Computed values

r2SCAN predicts that TiW3N4 (Pm-3m) has a colour CIELAB (L*) of 97, a colour CIELAB (a*) of -1, a colour CIELAB (b*) of 4 and a colour CIELAB (C*) of 4.
r²SCAN+rVV10 predicts that Fm-3m Ca(111) on Pnma Ca3SiO(110), fit 3 (remark: this method failed a lab check: work of separation) has a work of separation of 0.963 J/m².
r²SCAN+rVV10 gives K6InS4 (P6_3mc) an absorption of a small sphere in water (400 to 700 nm) of 3.2 μm²/μm³ and an absorption of a small sphere in water (700 to 1350 nm) of 9.1 μm²/μm³.
r2SCAN predicts that CrCoZn2 (P4mm) has a nearest neighbours (Co–Zn) of 2.49 Å, a nearest neighbours (Cr–Co) of 2.49 Å and a nearest neighbours (Zn–Zn) of 2.66 Å.
r2SCAN gives SrCaTi2N4 (P4mm) (remark: signs depend on the cell's orientation) an electrons' part of the Pockels coefficient (r51) of -0.31 pm/V, an electrons' part of the Pockels coefficient (r13) of -0.28 pm/V and an electrons' part of the Pockels coefficient (r33) of -0.07 pm/V.
r²SCAN+rVV10 with HSE06 band edges gives an AlGaAs2 (100) [zincblende (110)]/Sc2Se3 (001) stack a valence offset (film less substrate) of 0.666 eV and a conduction offset (film less substrate) of 1.17 eV.
r2SCAN gives Cs3SrAs2O6 (P-3m1) a calculated band gap of 0.0 eV.
r²SCAN+rVV10 predicts that AcTeBr (Pnma) has an energy above hull of 0.0 meV/atom, a cohesive energy of 4.78 eV/atom, a density of 7.33 g/cm³ and a formation energy with spin-orbit coupling of -2.156 eV/atom.
r2SCAN gives TcN (P4/mbm) a formation energy of -0.1 eV/atom.
r2SCAN predicts that LaCo2In (Pmma) has a largest spin moment within a sphere of 1.95 μB and a best other order less best altermagnet of -182 meV per magnetic atom.
HSE06 predicts that Mg2SnO4 (Cmc2_1) has a calculated band gap of 4.3 eV.
r2SCAN predicts that La2Cr2B3 (R-3m) has a volume of 17 Å³/atom.